DFT results

- La2FeNi3As4 in P-4m2: r2SCAN (remark: metallic, and in good metals electrons carry most of the heat) bulk over shear modulus 1.99, longitudinal sound speed 4.96 km/s, transverse sound speed 2.72 km/s, mean sound speed 3.03 km/s, Debye temperature 349 K, minimum lattice thermal conductivity 0.87 W/(m K)
- V3In in #223: AM05 volume 14.7 Å³/atom
- LaNi2Ag3 in P6/mmm: HSE06 lowest optical phonon at the zone centre (negative if imaginary) 53.97 cm⁻¹
- Al2Si4O10(O2) in #2, 300 K: r2SCAN+rVV10 cubic forces at classical thermal displacements percent of harmonic 13, four phonon percent of heat carrying phonons scattering 8, tunnelling percent of conductivity 2
- Cs2Na3InO4 in P21/c: r2SCAN distance to the next valence band 0.00 eV
- AgAlBr4 in #112: r2SCAN+rVV10 distance to the next valence band 0.04 eV
- Mg4SiS6 in #9: r2SCAN energy above hull 44 meV/atom, cohesive energy 4.07 eV/atom, density 2.22 g/cm³
- C10H6N4O5Zn in #2: r2SCAN+rVV10 bulk modulus 35 GPa